Calculated properties

* cubic Ti$_4$Pd$_2$N (Fd$\bar{3}$m, No. 227): DFT-r2SCAN energy above hull (E$_{hull}$) 15 meV per atom, cohesive energy 5.48 eV/atom, density of states at the Fermi energy 0.89 per eV per atom, unrenormalized Sommerfeld coefficient γ$_0$ 14.70 mJ/(mol K²), crystal density 7.02 g/cm3
* Ca3Ir(CN)3 (P63/m): DFT-r2SCAN entropy of lattice vibrations at 50 K 22 J/(mol K), entropy of lattice vibrations at 100 K 69 J/(mol K), entropy of lattice vibrations at 200 K 155 J/(mol K), entropy of lattice vibrations at 298 K 223 J/(mol K), entropy of lattice vibrations at 600 K 365 J/(mol K), entropy of lattice vibrations at 1000 K 481 J/(mol K)
* monoclinic Hg$_5$In$_4$Cl$_4$ (C2/m, No. 12): r²SCAN+rVV10 energy above hull (E$_{hull}$) 61 meV per atom, cohesive energy 2.07 eV/atom, density of states at the Fermi energy 0.15 per eV per atom, unrenormalized Sommerfeld coefficient γ$_0$ 4.7 mJ/(mol K²), crystal density 7.46 g/cm3, formation energy with SOC -0.559 eV/atom
* tetragonal Sr$_2$PdCu$_3$Ge$_4$ (P$\bar{4}$m2, No. 115): DFT-r2SCAN energy above hull (E$_{hull}$) 45 meV per atom, cohesive energy 3.93 eV/atom, density of states at the Fermi energy 0.44 per eV per atom, unrenormalized Sommerfeld coefficient γ$_0$ 10.4 mJ/(mol K²), crystal density 6.75 g/cm3
* trigonal HfVSe$_2$Te$_2$ (P3m1, No. 156): PBEsol+DMFT γ$_{el}$ 39.510 mJ/(mol K²)
* monoclinic CoPt$_2$Ni (C2/m, No. 12): PBEsol+DMFT γ$_{el}$ 88.16 mJ/(mol K²)
* tetragonal La$_2$H$_5$ (I4$_1$/amd, No. 141): DFT-r2SCAN energy above hull (E$_{hull}$) 0.0 meV per atom, cohesive energy 3.51 eV/atom, density of states at the Fermi energy 0.17 per eV per atom, unrenormalized Sommerfeld coefficient γ$_0$ 2.80 mJ/(mol K²), crystal density 5.30 g/cm3
* hexagonal MnNb$_3$S$_6$ (P6$_3$22, No. 182): DFT-r2SCAN entropy of lattice vibrations at 50 K 13 J/(mol K), entropy of lattice vibrations at 100 K 58 J/(mol K), entropy of lattice vibrations at 200 K 160 J/(mol K), entropy of lattice vibrations at 298 K 241 J/(mol K), entropy of lattice vibrations at 600 K 403 J/(mol K), entropy of lattice vibrations at 1000 K 528 J/(mol K)
* orthorhombic AgSb$_2$Te$_3$ (Immm, No. 71): r²SCAN+rVV10 energy above hull (E$_{hull}$) 61 meV per atom, cohesive energy 2.76 eV/atom, density of states at the Fermi energy 0.41 per eV per atom, unrenormalized Sommerfeld coefficient γ$_0$ 5.82 mJ/(mol K²), crystal density 7.05 g/cm3, formation energy with SOC -0.044 eV/atom
* AuSn with 1 of 10 Au atoms replaced by Co and 5 of 10 Sn atoms by In: DFT-r2SCAN excess volume relative to the pure elements 0.210 %, formation energy -0.214 eV/atom, energy above the convex hull of competing phases 0.0051 eV/atom
* orthorhombic Mg$_2$HgS$_3$ (Fdd2, No. 43): DFT-r2SCAN entropy of lattice vibrations at 50 K 30.0 J/(mol K), entropy of lattice vibrations at 100 K 68.4 J/(mol K), entropy of lattice vibrations at 200 K 136.8 J/(mol K), entropy of lattice vibrations at 298 K 187.8 J/(mol K), entropy of lattice vibrations at 600 K 286.2 J/(mol K), entropy of lattice vibrations at 1000 K 361.8 J/(mol K)
* rhombohedral LaY$_4$ (R$\bar{3}$m, No. 166): DFT-r2SCAN cohesive energy 4.04 eV/atom, density of states at the Fermi energy 0.94 per eV per atom, unrenormalized Sommerfeld coefficient γ$_0$ 11.05 mJ/(mol K²), crystal density 4.79 g/cm3
* monoclinic TiPdCu$_2$Zn (P2$_1$/m, No. 11): DFT-r2SCAN energy above hull (E$_{hull}$) 65 meV per atom, cohesive energy 3.88 eV/atom, density of states at the Fermi energy 0.51 per eV per atom, unrenormalized Sommerfeld coefficient γ$_0$ 6.05 mJ/(mol K²), crystal density 8.55 g/cm3
* Zr2CBi (R3m): DFT-r2SCAN energy above hull (E$_{hull}$) 26 meV per atom, cohesive energy 6.06 eV/atom, density of states at the Fermi energy 0.42 per eV per atom, unrenormalized Sommerfeld coefficient γ$_0$ 4.00 mJ/(mol K²), crystal density 8.92 g/cm3, formation energy with SOC -0.721 eV/atom
* rhombohedral double perovskite Sr$_2$CrOsO$_6$: r²SCAN+U C$_V$,m at 50 K 34 J/(mol K), C$_V$,m at 100 K 91 J/(mol K), C$_V$,m at 200 K 162 J/(mol K), C$_V$,m at 298 K 197 J/(mol K), C$_V$,m at 600 K 233 J/(mol K), C$_V$,m at 1000 K 243 J/(mol K)
* trigonal Mo$_2$CrTaN$_4$ (P$\bar{3}$m1, No. 164): PBEsol+DMFT γ$_{el}$ 18.352 mJ/(mol K²)
* monoclinic Hf$_5$ZrN$_5$ (C2/m, No. 12): DFT-r2SCAN energy above hull (E$_{hull}$) 49 meV per atom, cohesive energy 7.33 eV/atom, density of states at the Fermi energy 0.30 per eV per atom, unrenormalized Sommerfeld coefficient γ$_0$ 7.9 mJ/(mol K²), crystal density 12.53 g/cm3, formation energy with SOC -1.745 eV/atom
* Ir4Pd5 (I4/mmm): PBEsol+DMFT γ$_{el}$ 22.896 mJ/(mol K²)
* L12 TiPt3 (Pm-3m), -2% uniaxial strain along [110]: PBEsol+DMFT γ$_{el}$ 3.008 mJ/(mol K²)
* Rh3Sn4 (C2/m): DFT-r2SCAN energy above hull (E$_{hull}$) 46 meV per atom, cohesive energy 4.61 eV/atom, density of states at the Fermi energy 0.45 per eV per atom, unrenormalized Sommerfeld coefficient γ$_0$ 7.42 mJ/(mol K²), crystal density 9.31 g/cm3, formation energy with SOC -0.407 eV/atom
* orthorhombic La$_3$RuAg (Pnma, No. 62): r²SCAN+rVV10, harmonic r2SCAN ratio of the top to the bottom of the first phonon gap (1 if gapless) 1.16, E$_{ZPE}$ (r2SCAN) 15.4 meV per atom, r2SCAN vibrational entropy at 298 K 251.5 J/(mol K)
* orthorhombic Ti$_3$GeO$_8$ (C222, No. 21): DFT-r2SCAN mean coefficient of linear thermal expansion at T = 300 K 3.789 10⁻⁶/K, thermodynamic Grüneisen parameter γ$_{th}$ at 300 K 0.832, molar heat capacity at constant pressure and 300 K 216.8 J/(mol K), entropy at 298.15 K 186.4 J/(mol K)
* orthorhombic Ba$_2$Co$_4$Ge$_3$As (Amm2, No. 38): DFT-r2SCAN energy above hull (E$_{hull}$) 71 meV per atom, cohesive energy 4.16 eV/atom, density of states at the Fermi energy 0.27 per eV per atom, unrenormalized Sommerfeld coefficient γ$_0$ 6.3 mJ/(mol K²), crystal density 6.58 g/cm3
* tetragonal Pd$_{12}$In$_3$Ga (P4/mmm, No. 123): DFT-r2SCAN energy above hull (E$_{hull}$) 39 meV per atom, cohesive energy 4.17 eV/atom, density of states at the Fermi energy 0.73 per eV per atom, unrenormalized Sommerfeld coefficient γ$_0$ 27.5 mJ/(mol K²), crystal density 11.21 g/cm3